rhombohedral Ge1 Rh1 Sr2 in R3m, rhombohedral | r²SCAN+rVV10 | energy of formation -0.56 eV per atom
NbSe₂(0001) on BeSe(100), fit 3 | r²SCAN+rVV10 (remark: this method failed a lab check: work of separation) | work of separation 0.383 J/m²